Computed values

Crystal; Space group; Theory; Remark; Result
Ti2ZrN4; Cmcm; DFT (r2SCAN); -; "zirconium electric field gradient (Vzz) 14.9 ×10²¹ V/m²; quadrupole asymmetry parameter for zirconium 0.68; magnitude of the Zr quadrupole coupling constant 63.3 MHz; highest-frequency Zr NQR line 17.7 MHz; titanium electric field gradient (Vzz) -1.02 ×10²¹ V/m²; quadrupole asymmetry parameter for titanium 0.55"
AlNd2O3N; I4mm; DFT (r2SCAN); signs depend on the cell's orientation; "Pockels coefficient r51 -4.40 pm/V; Pockels coefficient r33 3.10 pm/V; Pockels coefficient r13 -1.39 pm/V"
Cu3ZnS4; P-43m; SCAN; -; computed energy band gap 0.00 eV
AcNdK2Te4; P2/m; r2SCAN+rVV10 shifted to the HSE06 gap; -; "n(589 nm, E ⊥ ab) 2.53; RI at 589 nm (along a) 2.79; refractive index at 589 nm for light polarized along b 2.79"